Calculated properties

crystal, space group, theory, remark, total magnetic moment per formula unit [μB]
BaCo2F6, P-31m, r2SCAN+U, -, 6.00
Heusler Co2SnZr, -, GGA-PBEsol, -, 2.00
F6KRb2V, P2_1/c, r2SCAN+U, the magnetic order is undecided, 2.0
IrSr3, Cmcm, rev-vdW-DF2, -, 0.00
MnAl7Ti8N16, P-1, r²SCAN, -, 0.00
CoSi2Zr, Cmcm, GGA-PBE, -, 0.00
double perovskite Ba2IrLuO6, -, r²SCAN, -, 2.0
LiNiPd2, Cmmm, r²SCAN, -, 1.1
B72Mg35Pr, P6/mmm, r²SCAN, 4f moments left out, 0.00
MoFeGa2Ge2, P-4m2, AM05, another spin order may be lower, 2.43
Ag2Co5Ir, Amm2, HSE12, another spin order may be lower, 11.72
NbReSe4, Pmma, optB86b-vdW, -, 0.00